tetragonal Ba1 O2 Sn1 in P4mm, no. 99 by optB88-vdW -> conventional cell volume 77.72 Å³, number of formula units Z 1
tetragonal Cr1 Pt4 in I4/m, no. 87 by SevenNet-l3i5 (machine-learned potential) (remark: not the ground state) -> conventional cell volume 151.1 Å³, number of formula units Z 2
rhombohedral Pb4 S1 Se1 Te2 in R3m, no. 160 by r²SCAN -> conventional cell volume (hexagonal axes) 839.6 Å³, number of atoms in the cell 24
HfCl4 in P2/c by optB88-vdW -> conventional cell volume 267.0 Å³, number of formula units Z 2, volume per atom 26.70 Å³
monoclinic I2 O1 Ta1 in C2/m, no. 12 by optB86b-vdW -> conventional cell volume (16 atoms) 430.9 Å³, volume per atom 26.93 Å³
trigonal Hg2 Mg1 Se1 Te2 in P3m1, no. 156 by r2SCAN+D3(BJ) -> conventional cell volume 193.9 Å³, number of atoms in the cell 6, volume per atom 32.32 Å³
RbW in Pm-3m by PBE -> conventional cell volume 53.21 Å³, number of formula units Z 1
tetragonal Mn2 Ti1 W1 in P4/mmm, no. 123 by r²SCAN -> conventional cell volume (4 atoms) 52.12 Å³
tetragonal La2 O7 Th2 in P-4m2, no. 115 by r²SCAN -> conventional cell volume (Z = 1) 180.7 Å³
skutterudite CoAs3 in Im-3, no. 204 by r²SCAN -> conventional cell volume 551.4 Å³, number of formula units Z 8, volume per atom 17.23 Å³
rhombohedral Al1 Ga1 Sb2 in R3m, no. 160 by r²SCAN -> conventional cell volume (hexagonal axes) 350.0 Å³, number of atoms in the cell 12, volume per atom 29.17 Å³
D019 Fe3Sn in P63/mmc by SevenNet-0 (machine-learned potential) -> conventional cell volume 111.1 Å³, number of formula units Z 2
tetragonal MgF2 by LAK -> conventional cell volume (Z = 2) 64.50 Å³
monoclinic K1 S4 Si1 Yb1 in P21, no. 4 by BEEF-vdW -> conventional cell volume 361.8 Å³, number of formula units Z 2
ThPtInGe2 in I4mm by r2SCAN+rVV10 -> conventional cell volume (Z = 2) 211.6 Å³
cubic C2 Pb1 Sn1 Th6 in Fm-3m, no. 225 by r²SCAN -> conventional cell volume 1053 Å³, number of formula units Z 4